Computed values

Task: estimate the DFT-r2SCAN result for CuZn2Al [Pmmn, No. 59].
Answer: elastic constant (C44) 72.1 GPa, elastic constant (C55) 62.6 GPa and elastic constant (C66) 59.3 GPa

Q: What does DFT-r2SCAN give for V3Sb(PO4)6 [P1, No. 1]?
A: The elastic constant (C45) is -2.3 GPa, the elastic constant (C46) is 7.0 GPa and the elastic constant (C56) is -8.3 GPa.

Task: estimate the DFT-r2SCAN result for Zr3NiIr2Al3 [P-62m, No. 189].
Answer: elastic constant (C11) 255 GPa, elastic constant (C12) 97.4 GPa, elastic constant (C13) 150 GPa, elastic constant (C33) 198 GPa and elastic constant (C44) 105 GPa

Q: What does DFT-r2SCAN give for Pd5Te6 [C2/m, No. 12]?
A: The elastic constant (C11) is 84.4 GPa, the elastic constant (C12) is 44.4 GPa, the elastic constant (C13) is 50.2 GPa, the elastic constant (C22) is 94.4 GPa, the elastic constant (C23) is 54.0 GPa and the elastic constant (C33) is 70.0 GPa.

Q: What does DFT-r2SCAN give for Hf2TiNi4As4 [Pm]?
A: The elastic constant (C44) is 85.6 GPa, the elastic constant (C55) is 67.6 GPa, the elastic constant (C66) is 77.8 GPa, the elastic constant (C15) is 6.2 GPa, the elastic constant (C25) is 2.5 GPa and the elastic constant (C35) is 8.6 GPa.

Q: What does r2SCAN+rVV10 give for Y4Bi3 [I-43d, No. 220]?
A: The elastic constant (C11) is 119 GPa, the elastic constant (C12) is 36.6 GPa and the elastic constant (C44) is 25.7 GPa.

Task: estimate the r2SCAN+rVV10 result for LaSnBi [Cmcm, No. 63].
Answer: elastic constant (C11) 99.2 GPa, elastic constant (C12) 37.0 GPa, elastic constant (C13) 50.3 GPa, elastic constant (C22) 75.1 GPa, elastic constant (C23) 33.1 GPa and elastic constant (C33) 111 GPa

Task: estimate the r2SCAN+rVV10 result for HgTe [P3221, No. 154].
Answer: elastic constant (C11) 43.4 GPa, elastic constant (C12) 11.9 GPa, elastic constant (C13) 20.6 GPa, elastic constant (C33) 51.0 GPa, elastic constant (C44) 19.0 GPa and elastic constant (C14) 10.0 GPa

Q: What does DFT-r2SCAN give for MgIrAsO6 [P-31c, No. 163]?
A: The elastic constant (C11) is 335 GPa, the elastic constant (C12) is 154 GPa, the elastic constant (C13) is 72.0 GPa, the elastic constant (C33) is 163 GPa, the elastic constant (C44) is 63.9 GPa and the elastic constant (C15) is -1.8 GPa.

Q: What does DFT-r2SCAN give for Li5NbO5 [C2/m, No. 12]?
A: The elastic constant (C46) is 9.9 GPa.

Task: estimate the DFT-r2SCAN result for Sr5LaZn6 [Cmmm, No. 65].
Answer: elastic constant (C11) 61.3 GPa, elastic constant (C12) 13.4 GPa, elastic constant (C13) 19.2 GPa, elastic constant (C22) 60.8 GPa, elastic constant (C23) 18.5 GPa and elastic constant (C33) 57.4 GPa

Q: What does r2SCAN+rVV10 give for Ta3Te4S2 [C2/m]?
A: The elastic constant (C11) is 36.2 GPa, the elastic constant (C12) is 19.7 GPa, the elastic constant (C13) is 19.0 GPa, the elastic constant (C22) is 102 GPa, the elastic constant (C23) is 22.0 GPa and the elastic constant (C33) is 117 GPa.

Q: What does DFT-r2SCAN give for Hf2Nb3Ge4 [Pnma]?
A: The elastic constant (C44) is 102 GPa, the elastic constant (C55) is 88.1 GPa and the elastic constant (C66) is 85.8 GPa.

Task: estimate the DFT-r2SCAN result for Co2NiPt3 [Cmmm, No. 65].
Answer: elastic constant (C11) 327 GPa, elastic constant (C12) 204 GPa, elastic constant (C13) 170 GPa, elastic constant (C22) 326 GPa, elastic constant (C23) 170 GPa and elastic constant (C33) 312 GPa

Task: estimate the DFT-r2SCAN result for MgPd2Cu2 [C2/m, No. 12].
Answer: elastic constant (C11) 200 GPa, elastic constant (C12) 111 GPa, elastic constant (C13) 94.3 GPa, elastic constant (C22) 169 GPa, elastic constant (C23) 117 GPa and elastic constant (C33) 198 GPa

Q: What does DFT-r2SCAN give for Ba3As2O6 [P-1, No. 2]?
A: The elastic constant (C24) is -3.5 GPa, the elastic constant (C25) is -1.2 GPa, the elastic constant (C26) is 1.5 GPa, the elastic constant (C34) is -5.2 GPa, the elastic constant (C35) is -0.5 GPa and the elastic constant (C36) is -1.1 GPa.

Task: estimate the r2SCAN+rVV10 result for SrMg2Sb2 [P-3m1].
Answer: elastic constant (C11) 84.7 GPa, elastic constant (C12) 26.1 GPa, elastic constant (C13) 22.3 GPa, elastic constant (C33) 74.6 GPa, elastic constant (C44) 31.9 GPa and elastic constant (C14) 6.0 GPa

Q: What does r2SCAN+rVV10 give for Cu3TiTe4 [P-43m, No. 215]?
A: The elastic constant (C11) is 54.3 GPa, the elastic constant (C12) is 25.3 GPa and the elastic constant (C44) is 15.6 GPa.

Q: What does DFT-r2SCAN give for Ca4SiP4 [P42/nmc, No. 137]?
A: The elastic constant (C11) is 112 GPa, the elastic constant (C12) is 38.9 GPa, the elastic constant (C13) is 36.5 GPa, the elastic constant (C33) is 92.4 GPa, the elastic constant (C44) is 35.8 GPa and the elastic constant (C66) is 47.5 GPa.

Task: estimate the DFT-r2SCAN result for Ba4Cu3TiO9 [Pm-3n, No. 223].
Answer: elastic constant (C11) 211 GPa, elastic constant (C12) 90.5 GPa and elastic constant (C44) 65.0 GPa

Task: estimate the r2SCAN+rVV10 result for Sn3S4 [C2/m, No. 12].
Answer: elastic constant (C46) -6.8 GPa

Task: estimate the DFT-r2SCAN result for Sr2Pb3O8 [C2/m, No. 12].
Answer: elastic constant (C11) 134 GPa, elastic constant (C12) 52.2 GPa, elastic constant (C13) 65.8 GPa, elastic constant (C22) 165 GPa, elastic constant (C23) 89.9 GPa and elastic constant (C33) 146 GPa

Task: estimate the DFT-r2SCAN result for Na2CS3 [C2/c, No. 15].
Answer: elastic constant (C44) 4.6 GPa, elastic constant (C55) 11.9 GPa, elastic constant (C66) 6.7 GPa, elastic constant (C15) -4.5 GPa, elastic constant (C25) -1.4 GPa and elastic constant (C35) -1.6 GPa

Task: estimate the DFT-r2SCAN result for CaY5In6 [Immm, No. 71].
Answer: elastic constant (C44) 50.0 GPa, elastic constant (C55) 8.7 GPa and elastic constant (C66) 48.9 GPa